Calculated properties

formula & space group & theory & remark & result \\
\hline
NbV2Si & Ama2 & HISS+SOC & - & unit-cell volume 223.0 Å³; number of formula units Z 4 \\
AcB3S6 & R3 & r²SCAN & - & unit cell volume (hexagonal axes, 30 atoms) 512.7 Å³; volume per atom 17.09 Å³ \\
Cd3ZnS3Se & Pm & r²SCAN & - & cell volume (8 atoms) 197.8 Å³; volume per atom 24.72 Å³ \\
MgCd2HgSeTe3 & P1 & GGA-PBEsol & doubtful: it relaxed to a cell whose proportions differ from the given one's by over 8% & volume of the conventional unit cell 520.9 Å³; number of formula units Z 2 \\
Na2ZnSiTe4 & I-4 & r²SCAN & - & conventional cell volume (Z = 2) 522.6 Å³ \\
Na2MgCl4 & Pbam & SevenNet-l3i5 (machine-learned potential) & - & unit cell volume (Z = 2) 321.4 Å³ \\
rock-salt gallium(III) arsenide & - & GFN1-xTB (tight binding) & - & conventional cell volume (Z = 4) 157.4 Å³ \\
CuNiF4 & Cmmm & PET-OMat-S (machine-learned potential) & - & unit cell volume 138.7 Å³; number of formula units Z 2 \\
In2Ga2S2TeSe & Pm & GGA-PBEsol & - & cell volume V 194.4 Å³; number of formula units Z 1 \\
elemental bromine (Br) & Cmce & LDA & - & unit cell volume (8 atoms) 220.2 Å³; volume per atom 27.53 Å³ \\
lithium bismuthate (LiBiO3) & R-3c & GGA-PBE & - & cell volume V (hexagonal axes, Z = 6) 372.9 Å³; volume per atom 12.43 Å³ \\
ordered Zr0.5Ti0.5O2 & P21212 & HSE & - & conventional cell volume 135.0 Å³; number of atoms in the cell 12 \\